Simulation summary

[r2SCAN+U] NiAsO₄ (I4₁md), at a temperature of 300 K: median mean free path of heat carriers = 32 nm, thermal-conductivity-weighted median phonon group velocity = 4.2 km s⁻¹, median lifetime of heat-carrying phonons = 6.9 ps
[r2SCAN+rVV10] sodium calcium tin oxide Na₂Ca₉Sn₃O₄ (Cmmm): ΔEf = -1.79 eV per atom
[r2SCAN+rVV10] Nb (110) coating on Ta-terminated Ta₂AlC (0001) (211 MAX structure) (remark: this method failed its lab check): ideal work of separation = 5.53 J/m2, work of adhesion (capped at twice the metal surface energy) = 4.96 J/m2, Young's contact angle = 0 °
[r²SCAN] NbRhIr4 (Cmmm): ωp = 5.46 eV, Fermi-surface rms average of vF = 5.27 ×10⁵ m/s, λ × ρ0 = 9.46 ×10⁻¹⁶ Ω m², minimum plasma energy ħω_p = 4.17 eV, largest intraband plasma frequency = 6.38 eV, figure of merit ρλ along the optimal transport axis = 7.15 ×10⁻¹⁶ Ω m²
[r²SCAN] intermetallic Ca₅Cu₃ (I4/mcm) (remark: metallic, and in good metals electrons carry most of the heat): bulk modulus divided by modulus of rigidity = 2.24, longitudinal sound velocity vL = 4.17 km s⁻¹, S-wave velocity VS = 2.20 km s⁻¹, mean sound speed = 2.46 km s⁻¹, θD = 245 K, minimum lattice thermal conductivity = 0.53 W/(m K)
[r²SCAN] Ti2Ir6B (P4/mmm), Fe substituting for Ir (13-fold site), 1 in 24: a = 3.992 Å, cell length c = 7.766 Å, average distance from the dopant atom to the nearest neighboring atom = 1.923 Å, change in average atomic volume = -0.475 %
[r²SCAN] Ni2AlP (P21/c): principal component of the electric field gradient at the aluminum site = 2.20 ×10²¹ V/m², electric field gradient asymmetry η at the aluminum nucleus = 0.30, unsigned quadrupole coupling constant (QCC) of Al = 7.81 MHz, highest nuclear quadrupole resonance frequency of aluminum = 2.30 MHz, principal component of the electric field gradient at the phosphorus site = -2.68 ×10²¹ V/m², electric field gradient asymmetry η at the phosphorus nucleus = 0.49
[HSE12s] nickel copper nitride Ni₇CuN₂ (P4/mmm), in the unit cell of Mn₇CuN₂: calculated VBM–CBM gap = 0.00 eV